{"compound": "InTaS2", "space_group": "R3m", "method": "r2SCAN+rVV10", "cell volume (hexagonal axes) [Å³]": 247.7, "number of formula units Z": 3}
{"compound": "IrAsTe", "space_group": "Pca21", "method": "MACE-MPA-0 (machine-learned potential)", "cell volume [Å³]": 244.2, "number of atoms in the cell": 12, "volume per atom [Å³]": 20.35}
{"compound": "Ta3V3Si2", "space_group": "R32, rhombohedral", "method": "r2SCAN+SOC", "cell volume (hexagonal axes) [Å³]": 353.4, "number of atoms in the cell": 24}
{"compound": "AuCu4Ag", "space_group": "F-43m, cubic", "method": "DFT (LDA)", "cell volume (24 atoms) [Å³]": 305.3, "volume per atom [Å³]": 12.72}
{"compound": "Sc2AlN3", "space_group": "Immm, orthorhombic", "method": "DFT-PBE", "cell volume (12 atoms) [Å³]": 127.3}
{"compound": "SnMoS2Te2", "space_group": "P-6m2, hexagonal", "method": "rVV10", "cell volume [Å³]": 148.1, "number of atoms in the cell": 6}
{"compound": "NiAs-type TiAs", "method": "WC", "cell volume [Å³]": 69.73, "number of atoms in the cell": 4}
{"compound": "Rb2Na2HfTe4", "space_group": "C222, orthorhombic", "method": "PET-OMat-S (machine-learned potential)", "cell volume (18 atoms) [Å³]": 792.8}
{"compound": "Li2BaGeS4", "space_group": "I-42m", "method": "DFT-r2SCAN", "cell volume [Å³]": 361.8, "number of formula units Z": 2}
{"compound": "ordered CoGe0.25Si0.75", "space_group": "P2_1, monoclinic", "method": "GFN1-xTB (tight binding)", "cell volume [Å³]": 185.7, "number of atoms in the cell": 16}
{"compound": "W3Sn2", "space_group": "Pmma", "method": "DFT-r2SCAN", "cell volume (Z = 16) [Å³]": 1838, "volume per atom [Å³]": 22.98}
{"compound": "cuprite (Cu2O)", "method": "DFT-r2SCAN", "cell volume [Å³]": 77.25, "number of formula units Z": 2}